Simulation summary

According to PET-OMat-S (machine-learned potential), triclinic AgCu₃In (#2) has a volume of the conventional unit cell of 153.2 Å³ and a number of formula units Z of 2. According to PBEsol, sursassite Al₃H₃Mn₂O₁₄Si₃ has a volume of the conventional unit cell of 452.5 Å³ and a number of formula units Z of 2.